We ran r2SCAN with HSE06 band edges on interstitial In in Ca3InP3 (Pnma) and found that its transition level above valence band (+1/0) is 1.43 eV, its transition level below conduction band (+1/0) is 0.24 eV, its transition level above valence band (-2/-3) is 1.53 eV and its transition level below conduction band (-2/-3) is 0.15 eV.
When the (100) surface of MgGa2O4 (P4122) (ending in half a plane of Ga2O4 over MgGa3O4, from the bulk band edges) is calculated with hybrid DFT (HSE06), the surface electron affinity is 3.9 eV.
We ran hybrid DFT (HSE06) on CoTi$_{2}$S$_{4}$ (No. 12) and found that its electron effective mass is 0.78 m_e.
We ran hybrid DFT (HSE06) on Cs$_{2}$KVBr$_{6}$ (No. 225) (AFM stacking of FM (001) layers) and found that its magnetic moment is 0.0 μB/atom.
When Ba2CoRuO6 (C2/m) is calculated with hybrid DFT (HSE06), the computed band gap is 2.3 eV.
When La$_{2}$Ir$_{2}$Ge (No. 15) is calculated with DFT (r2SCAN), the computed band gap with spin-orbit coupling is 0.00 eV.
When YGa$_{3}$Br$_{6}$ (No. 14) is calculated with r2SCAN+rVV10, the field gradient Vzz (Y) is 0.98 ×10²¹ V/m² and the field gradient's asymmetry (Y) is 0.41.
We ran HSE06 + spin-orbit coupling on Sr2CaP4 (Fdd2) and found that its undoped Seebeck coefficient (900 K) is -443 μV/K.
We ran DFT (r2SCAN) on ScRhIrSi2 (I-4m2) and found that its field gradient Vzz (Si) is 0.60 ×10²¹ V/m².
We ran r2SCAN+U on hodgkinsonite (Zn$_{2}$MnSiO$_{4}$(OH)$_{2}$) and found that its mean spins with what they induce (Mn) is 5 μB.
We ran r2SCAN+rVV10 on Cs$_{3}$Eu$_{2}$Cl$_{9}$ (No. 164) and found that its site moments (Eu) is 6.10 μB.
We ran DFT (r2SCAN) on KLiZnS$_{2}$ (No. 119) and found that its electron mass (in the ab plane) is 0.27 m_e and its electron mass (along c) is 0.36 m_e.